| crystal | space group | theory | imaginary part of the interband dielectric function averaged over 800–2500 nm | mean absorption cross section per unit volume of a small sphere in water at wavelengths from 700 to 1350 nm [μm² per μm³] | mean absorption cross section per unit volume of a small sphere in water at wavelengths from 400 to 700 nm [μm² per μm³] |
|---|---|---|---|---|---|
| Sr-Ca-Pt compound SrCa3Pt | Cmmm | r²SCAN | 32.5 | 7.0 | 50.6 |
| Zn-Al compound ZnAl | P6_3/mmc | r²SCAN | 81.3 | 1.2 | 3.0 |